Task: estimate the r²SCAN result for melilite-type La2Be2GeO7.
Answer: hole eff. mass (ab plane) 2.7 mₑ and hole effective mass along c 2.9 mₑ

Q: What does r2SCAN+rVV10 give for FrAtBr2 (R-3m)?
A: The hole eff. mass (ab plane) is 2.0 mₑ and the hole effective mass along c is 0.84 mₑ.

Task: estimate the r2SCAN+U result for Bi2 Fe2 Ga2 O9 (Pbam).
Answer: hole effective mass along c 0.68 mₑ

Q: What does r2SCAN+rVV10 give for Fr2TlAs (Amm2)?
A: The effective mass of holes in the a direction is 1.9 mₑ, the hole eff. mass (b direction) is 2.0 mₑ and the hole effective mass along c is 3.0 mₑ.

Q: What does r2SCAN+rVV10 give for C16H18BrNO4 (P21)?
A: The effective mass of holes in the a direction is 5.3 mₑ and the hole eff. mass (b direction) is 11 mₑ.

Task: estimate the r²SCAN result for ordered Ba0.5Sr0.5O2 (C2/m).
Answer: effective mass of holes in the a direction 1.3 mₑ, hole eff. mass (b direction) 5.7 mₑ and hole effective mass along c 33 mₑ

Task: estimate the r2SCAN+rVV10 result for Sr3Se2I2 (C2/m).
Answer: hole effective mass along a* 0.88 mₑ, hole eff. mass (b direction) 1.6 mₑ and hole effective mass along c 5.5 mₑ

Task: estimate the r2SCAN+U result for O4 Ti1 V1 (C2/m).
Answer: hole eff. mass (b direction) 2.2 mₑ and effective mass of holes in the a direction 4.9 mₑ